We ran DFT-PBEsol on Cu2InGaSe4 (#82) and found that its unit cell volume is 387.2 Å³, its number of formula units Z is 2 and its volume per atom is 24.20 Å³.
We ran DFT-HSE06 on Ga3Al2N4P (#8) and found that its unit cell volume (Z = 2) is 247.6 Å³.